Calculated properties

Within r2SCAN+rVV10 shifted to the HSE06 gap, monoclinic Cs2LiPa2Se6 (space group No. 12) is found to have a computed absorption onset relative to the band gap of 0.04 eV, a threshold energy for direct absorption of 10 per micrometer of 1.07 eV, an α at 589 nm (direct transitions only) of 0.53 per μm and an ideal PCE at 0.5 μm absorber thickness (direct transitions only) of 23.0 %.

Within r2SCAN+U+rVV10 shifted to the HSE06 gap, monoclinic MnO15P5 (space group No. 11) is found to have a computed absorption onset relative to the band gap of 0.01 eV, a threshold energy for direct absorption of 10 per micrometer of 3.11 eV, an α at 589 nm (direct transitions only) of 0.00 per μm and an ideal PCE at 0.5 μm absorber thickness (direct transitions only) of 9.7 %.

Within r2SCAN+U shifted to the HSE06 gap, SrTiVO5 (space group C2/c) is found to have a computed absorption onset relative to the band gap of 0.40 eV, a threshold energy for direct absorption of 10 per micrometer of 3.58 eV, an α at 589 nm (direct transitions only) of 0.73 per μm and an ideal PCE at 0.5 μm absorber thickness (direct transitions only) of 15.7 %.

monoclinic CsGaS4U (space group No. 11) was studied in r2SCAN+rVV10 shifted to the HSE06 gap, where its computed absorption onset relative to the band gap equals 0.01 eV, its threshold energy for direct absorption of 10 per micrometer equals 3.45 eV, its α at 589 nm (direct transitions only) equals 0.00 per μm and its ideal PCE at 0.5 μm absorber thickness (direct transitions only) equals 14.0 %.

Within r2SCAN+rVV10 shifted to the HSE06 gap, monoclinic Ba2CaSnTe4 (space group No. 10) is found to have a computed absorption onset relative to the band gap of 0.43 eV, a threshold energy for direct absorption of 10 per micrometer of 2.77 eV, an α at 589 nm (direct transitions only) of 0.00 per μm and an ideal PCE at 0.5 μm absorber thickness (direct transitions only) of 11.0 %.

Within r2SCAN+rVV10 shifted to the HSE06 gap, Cd3MnTe4 (space group Pmm2) is found to have a computed absorption onset relative to the band gap of 0.05 eV, a threshold energy for direct absorption of 10 per micrometer of 2.84 eV, an α at 589 nm (direct transitions only) of 2.1 per μm and an ideal PCE at 0.5 μm absorber thickness (direct transitions only) of 21.1 %.

monoclinic KMo5O13 (space group No. 4) was studied in r2SCAN+U shifted to the HSE06 gap, where its computed absorption onset relative to the band gap equals 0.21 eV, its threshold energy for direct absorption of 10 per micrometer equals 1.27 eV, its α at 589 nm (direct transitions only) equals 18 per μm and its ideal PCE at 0.5 μm absorber thickness (direct transitions only) equals 15.2 %.

Sr4Bi2S (space group I4/mmm) was studied in r2SCAN shifted to the HSE06 gap+SOC, where its computed absorption onset relative to the band gap equals 0.26 eV, its threshold energy for direct absorption of 10 per micrometer equals 1.41 eV, its α at 589 nm (direct transitions only) equals 23 per μm and its ideal PCE at 0.5 μm absorber thickness (direct transitions only) equals 12.2 %.

Within r2SCAN shifted to the HSE06 gap, triclinic GeH2K (space group No. 1) is found to have a computed absorption onset relative to the band gap of 0.03 eV, a threshold energy for direct absorption of 10 per micrometer of 2.79 eV, an α at 589 nm (direct transitions only) of 0.00 per μm and an ideal PCE at 0.5 μm absorber thickness (direct transitions only) of 10.5 %.

Within r2SCAN+rVV10 shifted to the HSE06 gap, monoclinic AsNaSe3Zn (space group No. 11) is found to have a computed absorption onset relative to the band gap of 0.28 eV, a threshold energy for direct absorption of 10 per micrometer of 2.30 eV, an α at 589 nm (direct transitions only) of 2.3 per μm and an ideal PCE at 0.5 μm absorber thickness (direct transitions only) of 18.6 %.

Within r2SCAN+rVV10 shifted to the HSE06 gap, monoclinic AuCl6PdTl (space group No. 8) is found to have a computed absorption onset relative to the band gap of 0.02 eV, a threshold energy for direct absorption of 10 per micrometer of 1.44 eV, an α at 589 nm (direct transitions only) of 4.7 per μm and an ideal PCE at 0.5 μm absorber thickness (direct transitions only) of 32.0 %.

Mg3AlSb3 (space group Pnma) was studied in r2SCAN shifted to the HSE06 gap, where its computed absorption onset relative to the band gap equals 1.01 eV, its threshold energy for direct absorption of 10 per micrometer equals 1.56 eV, its α at 589 nm (direct transitions only) equals 28 per μm and its ideal PCE at 0.5 μm absorber thickness (direct transitions only) equals 1.1 %.

Within r2SCAN+U shifted to the HSE06 gap, tetragonal AlBa2MoO6 (space group No. 139) is found to have a computed absorption onset relative to the band gap of 1.73 eV, a threshold energy for direct absorption of 10 per micrometer of 3.20 eV, an α at 589 nm (direct transitions only) of 0.17 per μm and an ideal PCE at 0.5 μm absorber thickness (direct transitions only) of 3.5 %.

trigonal C2KPtRb (space group No. 156) was studied in r2SCAN shifted to the HSE06 gap+SOC, where its computed absorption onset relative to the band gap equals 0.01 eV and its ideal PCE at 0.5 μm absorber thickness (direct transitions only) equals 32.8 %.

Within r2SCAN shifted to the HSE06 gap, orthorhombic CsIrNbO6 (space group No. 74) is found to have a computed absorption onset relative to the band gap of 0.03 eV, a threshold energy for direct absorption of 10 per micrometer of 1.92 eV, an α at 589 nm (direct transitions only) of 21 per μm and an ideal PCE at 0.5 μm absorber thickness (direct transitions only) of 30.9 %.

Within r2SCAN shifted to the HSE06 gap, orthorhombic Ce2S5Th (space group No. 62) is found to have a computed absorption onset relative to the band gap of 0.05 eV, a threshold energy for direct absorption of 10 per micrometer of 3.83 eV, an α at 589 nm (direct transitions only) of 0.00 per μm and an ideal PCE at 0.5 μm absorber thickness (direct transitions only) of 15.4 %.